Computed values

* Li2BrCl (P4/mmm): DFT (r2SCAN) density 2.87 g/cm3, energy relative to competing phases 19 meV per atom, cohesive energy of the solid 3.33 eV atom⁻¹
* Pt₄Y₂Ge₃Sb (P4̄m2): DFT (r2SCAN) density 11.2 g/cm3
* WNb2MoAs4 (Pmm2): DFT (r2SCAN) density 9.422 g/cm3, mean NN distance 2.582 Å, unit-cell parameter a 3.388 Å, b lattice parameter 3.389 Å, c-axis lattice parameter 11.75 Å, avg. NN distance at the W site (6 neighbors) 2.577 Å
* rock-salt CaO (Fm-3m): r2SCAN+U density 3.38 g/cm3, energy relative to competing phases -965 meV per atom; vs experiment: density 3.32 g/cm³ (lime, cubic)
* Al₂GaZr (P4/mmm): DFT (r2SCAN) density 5.26 g/cm3, energy relative to competing phases 52 meV per atom, cohesive energy of the solid 4.42 eV atom⁻¹, DOS at the Fermi level 0.42 per eV per atom
* non-crystalline Zn₂₅.₁Sn₁₃.₄Mg₄.₈O₅₆.₇: r2SCAN+rVV10 (remark: a learned potential made the glass) density 5.81 g/cm3
* Ir₂NiO₅ (Cm): r2SCAN+U density 10.53 g/cm3, energy relative to competing phases 44 meV per atom, DOS at the Fermi level 0.37 per eV per atom
* Nb₂In₅S₄ (P3̄m1): DFT (r2SCAN) density 5.89 g/cm3, energy relative to competing phases 60 meV per atom, cohesive energy of the solid 4.04 eV atom⁻¹, DOS at the Fermi level 0.47 per eV per atom
* Ru₂MgTe₅ (Pmn2₁): r2SCAN+rVV10 density 7.28 g/cm3, energy relative to competing phases 110 meV per atom, cohesive energy of the solid 3.92 eV atom⁻¹
* amorphous Fe70B22Nb8: DFT (r2SCAN) (remark: a learned potential made the glass) density 7.434 g/cm3, formation energy per atom 0.009 eV atom⁻¹
* Co2Al2SiGe (Imma): DFT (r2SCAN) density 5.529 g/cm3, mean NN distance 2.404 Å, unit-cell parameter a 5.480 Å, b lattice parameter 5.483 Å, c-axis lattice parameter 10.89 Å, average bond length from Ge to its 10 closest atoms 2.622 Å
* non-crystalline Si₁₈.₅La₁₁Sc₈.₃O₅₄.₇N₇.₅: a learned potential density 4.108 g/cm3, total atomic number density 72.865 atoms/nm³, average cation coordination 5.364
* CdHg3MgTe5 (R3m): DFT (r2SCAN) density 6.506 g/cm3, mean NN distance 2.830 Å, unit-cell parameter a 4.638 Å, c-axis lattice parameter 56.58 Å, avg. NN distance at the Mg site (4 neighbors) 2.808 Å
* ordered Cd₀.₄Zn₀.₆O (Pmn2₁): DFT (r2SCAN) density 6.72 g/cm3, energy relative to competing phases 21 meV per atom, cohesive energy of the solid 3.54 eV atom⁻¹, DOS at the Fermi level 0.01 per eV per atom
* Co7Pd2B (Cmcm): DFT (r2SCAN) density 9.35 g/cm3, cohesive energy of the solid 4.74 eV atom⁻¹, DOS at the Fermi level 0.51 per eV per atom
* barium digermanide (BaGe₂) (P4₃32): DFT (PBEsol) density 5.77 g/cm3, energy relative to competing phases 33 meV per atom; vs experiment: BaGe2 (orthorhombic BaSi2 type, Pnma): density 5.14 g/cm³
* SnLa₂O₂ (I4/mmm): DFT (r2SCAN) density 5.95 g/cm3, energy relative to competing phases -10 meV per atom, cohesive energy of the solid 6.10 eV atom⁻¹, DOS at the Fermi level 0.31 per eV per atom
* Cs2Mg3Zr2S8 (P-1): DFT (r2SCAN) density 3.071 g/cm3, mean NN distance 2.603 Å, unit-cell parameter a 6.648 Å, b lattice parameter 7.968 Å, c-axis lattice parameter 8.941 Å, mean radius of the first coordination shell around the magnesium site 2.495 Å
* HoBO₃ (R3̄c): DFT (r2SCAN) density 6.37 g/cm3, energy relative to competing phases 38 meV per atom
* SnFeMnSe₃ (C2/m): r2SCAN+rVV10 density 5.05 g/cm3, energy relative to competing phases 100 meV per atom, cohesive energy of the solid 3.82 eV atom⁻¹, DOS at the Fermi level 0.07 per eV per atom
* Li4CaSeI4 (P3m1): DFT (r2SCAN) density 3.49 g/cm3, energy relative to competing phases 37 meV per atom, cohesive energy of the solid 3.13 eV atom⁻¹
* TaTlBa₂O₆ (Fm3̄m): DFT (r2SCAN) density 8.379 g/cm3, mean NN distance 2.208 Å, unit-cell parameter a 8.431 Å, avg. NN distance at the Tl site (6 neighbors) 2.233 Å; vs experiment: a = 8.42 Å (ordered perovskite)
* MgLiOF (P4/nmm): DFT (r2SCAN) density 3.14 g/cm3, energy relative to competing phases 28 meV per atom, cohesive energy of the solid 4.80 eV atom⁻¹
* WGa₁₅Zn₈O₃₂ (R3̄m): r2SCANh density 6.49 g/cm3, energy relative to competing phases 37 meV per atom